Computed values

DFT-r2SCAN gives ZrTiV2N2 [Pm] a unit-cell volume of 72.79 Å³ and a number of formula units Z of 1.
DFT (LDA) gives wurtzite gallium(III) antimonide a unit cell volume (4 atoms) of 112.1 Å³.